Q: What does r2SCAN+rVV10 give for EuCsAsS3 [P21/c]?
A: The bulk modulus K is 26 GPa.

Task: estimate the MACE-MPA-0 (machine-learned potential) result for HgCd$_2$Mg$_2$Se$_5$ [Imm2] (remark: without LO-TO splitting).
Answer: top zone-centre optical mode 270 cm^-1